DFT results

delafossite copper tantalum nitride(01-15) slab (space group R-3m, rhombohedral), terminated by a half-occupied layer of Cu, with TaN₂ beneath / r²SCAN / outer atoms move out from slab middle (Cu) -0.72 Å
Zr₄Cr₄Si₇(110) slab (space group I4/mmm, tetragonal), terminated by 0.5 Si (out of 3 Si), with a half-occupied layer of Cr, 2.5 Si (out of 3 Si) and 2 Si beneath / r²SCAN / outer atoms move out from slab middle (Si) -0.11 Å
mitscherlichite (K₂CuCl₄·2H₂O), (110) face, terminated by a half-occupied layer of K, with Cl beneath / r²SCAN / outer atoms move out from slab middle (K) -0.53 Å
SrHo2S4 (space group Pnma), (001) surface, ending in S over S and Sr / r²SCAN / outer atoms move out from slab middle (S) -0.06 Å
Ta2AlC MAX phase (space group P63/mmc), (10-10) surface, ending in half a plane of C over Ta2Al / r²SCAN / outer atoms move out from slab middle (C) -0.09 Å
ThPS(101) slab (space group P4/nmm, tetragonal), S-terminated, with P beneath / r²SCAN / outer atoms move out from slab middle (S) -0.08 Å
Ba₂HoRuO₆(111) slab (space group Fm-3m, cubic), terminated by a half-occupied layer of Ho, with BaO₃ beneath / r²SCAN / outer atoms move out from slab middle (Ho) -0.21 Å
SrCaMn2O6 (space group Pmc21), (110) surface, ending in O over half a plane of Mn and O / r2SCAN+U / outer atoms move out from slab middle (O) 0.56 Å
Yb2(C2O4)(HPO3)2·4H2O (space group P-1), (100) surface, ending in OH (out of OH2) over H (out of OH2) and O / r²SCAN / outer atoms move out from slab middle (O) -0.07 Å / outer atoms move out from slab middle (H) -0.25 Å
Ca₄GeN₄(100) slab (space group P2₁/c, monoclinic), Ca-terminated, with N beneath / r²SCAN / outer atoms move out from slab middle (Ca) -0.02 Å
Y₄Zr₃O₁₂(112) slab (space group P-1, triclinic), O-terminated, with O and 4 O beneath / r²SCAN / outer atoms move out from slab middle (O) -0.35 Å
TiCoNiIr(111) slab (space group Pmmm, orthorhombic), TiCoNiIr-terminated, with TiCoNiIr beneath / r²SCAN / outer atoms move out from slab middle (Ir) -0.07 Å / outer atoms move out from slab middle (Co) -0.03 Å / outer atoms move out from slab middle (Ti) -0.06 Å / outer atoms move out from slab middle (Ni) -0.05 Å